Computed values

SnGaPtCa (space group Cmc2<sub>1</sub>, no. 36) by DFT (r2SCAN) -> ε<sub>2</sub>^inter(0.5 eV) 37, ε<sub>2</sub>^inter(0.75 eV) 34, ε<sub>2</sub>^inter(1 eV) 27, ε<sub>2</sub>^inter(1.25 eV) 23, ε<sub>2</sub>^inter(1.5 eV) 20, ε<sub>2</sub>^inter(2 eV) 15